MgCdCu₂O₄ [Pm] by DFT-PBE (remark: another spin order may be lower) → net moment 1.99 μB/formula unit
Ir3Ni2 [R-3m] by DFT-r2SCAN (remark: doubtful: two programs disagree under PBEsol; another spin order may be lower) → magnetic moment 1.50 μB per formula unit
cubic nickel diphosphide [Pa3̄] by DFT-r2SCAN → magnetic moment 0.00 μB/formula unit
BaNi₄O₈ [R3̄m] by r2SCAN+U → total magnetic moment 0.00 μB/formula unit
Cr₄OF₁₁ [P1̄] by r2SCAN+U → magnetic moment per formula unit 11.00 μB
CoPd₂Ni₄ [R3m] by DFT-r2SCAN (remark: another spin order may be lower) → magnetic moment per formula unit 5.69 μB
Fe₂Au₃Ge [P6₃/mmc] by DFT-r2SCAN (remark: another spin order may be lower) → total spin moment 6.42 μB/formula unit
VCuO₂ [P6₃/mmc] by DFT-PBEsol → magnetic moment per formula unit 0.30 μB
Sc₂NiB₂ [Cmmm] by DFT-r2SCAN → total magnetic moment 0.00 μB/formula unit
V₃Mo₃Ni₂ [R32] by OFR2 (remark: another spin order may be lower) → net moment 1.39 μB per formula unit
ScV2Ga4 [I4/mmm] by DFT-r2SCAN → total magnetic moment 0.00 μB per formula unit
Ca₂CuF₈ [C2/m] by HSE12 (remark: other calculations of this phase find no net moment) → magnetic moment 1.00 μB per formula unit
PtPdCo2Ni2 [Imm2] by WC (remark: another spin order may be lower) → total magnetic moment 5.51 μB per formula unit
HfMnCoPt [Pmmm] by optB86b-vdW (remark: another spin order may be lower) → total magnetic moment 3.77 μB per formula unit
TiAu2 [I4/mmm] by DFT-HSE06 → net magnetic moment 0.1 μB/formula unit
YCo4B4 [P42/nmc] by DFT-r2SCAN (remark: the magnetic order is undecided) → total magnetic moment 0.00 μB per formula unit
SrI2 [Pbca] by HSE06+D3 → net magnetic moment 0.00 μB/formula unit
Hf2Zr2VMoNi2 [I4mm] by DFT (LDA) → total spin moment 0.00 μB per formula unit
CrFeRh [P-6m2] by DFT-r2SCAN → net magnetic moment per formula unit 0.00 μB
Zr₂NbC [C2/m] by DFT-r2SCAN → net magnetic moment 0.00 μB/formula unit
RhCo [Pm3̄m] by DFT (LDA) → net moment 2.36 μB per formula unit
AgZnVO₄ [P4₁22] by PBE+U → total magnetic moment 0.00 μB/formula unit
CsMg₄SbTe₃ [P2₁] by optB86b-vdW → net magnetic moment 0.00 μB/formula unit
Sc₃Co₂Zn [P4/mmm] by DFT-PBEsol → total magnetic moment 0.30 μB/formula unit